Calculated properties

Formula	Space group	Case	Functional	μe from full e–ph matrix elements [cm2/V·s]
NaSrP	P-62m	-	full matrix elements in PBEsol, on HSE06's bands	210
1T-GeS2	-	carriers: electrons	full matrix elements in PBEsol, on HSE06's bands	81